InIrSr₂O₆ [C2/m] was studied in DFT-HSE06, where its magnetic moment per atom equals 0.20 Bohr magnetons per atom.
Within r2SCAN + spin-orbit coupling, Au₃CsSe₂ [P3̄m1] is found to have a Seebeck coefficient α at 900 K without doping of -277 μV K⁻¹.